Computed values

According to LDA, Sn3Si2Ge (Imm2) ((001) in-plane biaxial strain of -1%) has a lowest optical phonon frequency at Γ (imaginary shown as negative) of 62.89 1/cm.